First-principles data

HSE06+D3 gives In<sub>2</sub>Y<sub>2</sub>SeS<sub>5</sub> in Cm a unit cell volume of 521.8 Å³ and a number of formula units Z of 2.
PET-OMat-S+D3(BJ) (machine-learned potential) gives Sc<sub>2</sub>AlN<sub>3</sub> in P-3m1 a conventional cell volume (Z = 1) of 61.35 Å³ and a volume per atom of 10.23 Å³.
HSE06 predicts that ThCu<sub>2</sub>Sb<sub>2</sub> in P-3m1 has a cell volume (5 atoms) of 118.6 Å³.
r²SCAN+rVV10 gives PbTiO4 in C2/c a volume of the unit cell of 273.1 Å³ and a number of atoms in the cell of 24.
HSEsol predicts that In<sub>3</sub>Al<sub>3</sub>P<sub>5</sub>Bi in Cm has a cell volume of 579.1 Å³ and a number of formula units Z of 2.
r2SCAN predicts that InRhAu<sub>2</sub> in I-4m2 has a volume of the conventional unit cell (Z = 2) of 136.4 Å³.
PBEsol predicts that ordered In<sub>0.75</sub>Al<sub>0.25</sub>P<sub>0.75</sub>Sb<sub>0.25</sub> in R3m has a unit cell volume (hexagonal axes) of 626.2 Å³ and a number of atoms in the cell of 24.
r2SCAN gives Pt<sub>4</sub>IrRh<sub>6</sub> in C2/m a unit cell volume of 315.3 Å³ and a number of atoms in the cell of 22.
PET-OMat-S (machine-learned potential) predicts that AlCu<sub>2</sub>Ni<sub>3</sub> in C2/m has a cell volume V (12 atoms) of 137.1 Å³.
r²SCAN+D3(BJ) gives WSTe in R3m a cell volume (hexagonal axes) of 190.8 Å³, a number of atoms in the cell of 9 and a volume per atom of 21.20 Å³.
LDA predicts that ordered Ba<sub>0.75</sub>Ca<sub>0.25</sub>Se in Cmmm has a unit cell volume (16 atoms) of 505.9 Å³.
SevenNet-l3i5 (machine-learned potential) predicts that ilmenite-type MnSnO3 in R-3 has a volume of the unit cell (hexagonal axes, Z = 6) of 377.1 Å³.
RPBE gives Ga<sub>3</sub>BAs<sub>4</sub> in P-43m a unit cell volume (8 atoms) of 172.4 Å³.
r2SCAN predicts that Au<sub>2</sub>MoZr<sub>3</sub> in P4/mmm has a unit cell volume of 116.8 Å³ and a number of atoms in the cell of 6.
PBEsol gives AlMg<sub>3</sub>ScO<sub>6</sub> in R3m a cell volume (hexagonal axes, Z = 3) of 368.7 Å³.
PBEsol gives ordered SrHf<sub>0.5</sub>Zr<sub>0.5</sub>O<sub>3</sub> in I4/m a unit cell volume of 271.8 Å³ and a number of atoms in the cell of 20.